Ra2SrRuO6 (No. 225) by DFT (r2SCAN) => electric field gradient Vzz at Ra -3.33 ×10²¹ V/m², η of the EFG at Ra 0.00, electric field gradient Vzz at Sr -0.81 ×10²¹ V/m², η of the EFG at Sr 0.00, magnitude of the Sr quadrupole coupling constant 5.95 MHz, maximum strontium nuclear quadrupole resonance (NQR) frequency 0.992 MHz
Cs2Rb2ZnAs2 (No. 166) by r2SCAN+rVV10 => Cs RMS displacement per axis at 0 K 0.053 angstrom, Rb RMS displacement per axis at 0 K 0.062 angstrom, Zn RMS displacement per axis at 0 K 0.054 angstrom, As RMS displacement per axis at 0 K 0.056 angstrom
TaCoB (No. 59) by DFT (r2SCAN) => single-crystal elastic constant C11 460 GPa, single-crystal elastic constant C12 194 GPa, single-crystal elastic constant C13 224 GPa, single-crystal elastic constant C22 508 GPa, single-crystal elastic constant C23 136 GPa, single-crystal elastic constant C33 484 GPa
Ti3Pd12Al (No. 123) by DFT (r2SCAN) => Ti-3d N(EF) per eV per Ti atom 0.31, Pd-4d N(EF) per eV per Pd atom 0.068, Al-3p N(EF) per eV per Al atom 0.14